Computed values

With r²SCAN+U, at the ground state's structure, we obtain for calcium aluminum oxide (CaAl2O4) [#14] a predicted Ce³⁺ 5d level position below the host CBM of 0.67 eV.

With r²SCAN+U, at the ground state's structure, we obtain for CaAl2Se2S2 [#70] a predicted Ce³⁺ 5d level position below the host CBM of 1.39 eV.